Computed values

compound, symmetry, theory, quadrupole coupling size (H) [MHz], highest NQR line (H) [MHz]
Na2LiRhH6, P-3m1, r²SCAN, 0.068, 0.054